DFT results

Sr2Ca2Mg2SbAsP2 in Cm by PBEsol => speed of sound (shear waves, polycrystal) 2.953 km/s, Θ_D (elastic) 328.4 K, directionally averaged hole effective mass (harmonic mean) 0.366 m_e
Ba2Pb2Ta3NbO12 in I4mm by MACE-MPA-0 (machine-learned potential) => speed of sound (shear waves, polycrystal) 2.635 km/s, Θ_D (elastic) 364.9 K
In2BP2As in Cm by r2SCAN => speed of sound (shear waves, polycrystal) 3.001 km/s, Θ_D (elastic) 360.0 K
Mg2Ge2SbAs2P in C2 by PET-OMAD-S (machine-learned potential) => speed of sound (shear waves, polycrystal) 2.322 km/s, Θ_D (elastic) 263.6 K
CaCu2GeSe4 in I-42m by PBEsol (remark: doubtful: two programs disagree under PBEsol) => speed of sound (shear waves, polycrystal) 1.396 km/s, Θ_D (elastic) 164.8 K
Ca2Mn3As2O2 in I-4m2 by PBEsol => speed of sound (shear waves, polycrystal) 3.252 km/s, Θ_D (elastic) 436.3 K
CuAgAl2S2Te2 in P1 by r2SCAN => speed of sound (shear waves, polycrystal) 2.310 km/s, Θ_D (elastic) 267.3 K
Ba4Zn5Bi in C2/m by PBEsol => speed of sound (shear waves, polycrystal) 1.433 km/s, Θ_D (elastic) 154.5 K
Sc7InN8 in Cmmm by PBEsol => speed of sound (shear waves, polycrystal) 5.514 km/s, Θ_D (elastic) 808.0 K
Ba2Pt4Cu5Au in Cmmm by PET-OMAD-S (machine-learned potential) => speed of sound (shear waves, polycrystal) 1.857 km/s, Θ_D (elastic) 237.0 K
ScGaAl2N4 in Cm by PBEsol => speed of sound (shear waves, polycrystal) 4.433 km/s, Θ_D (elastic) 651.7 K
Fe13CoIr2 in P4/mmm by r2SCAN => speed of sound (shear waves, polycrystal) 3.043 km/s, Θ_D (elastic) 440.6 K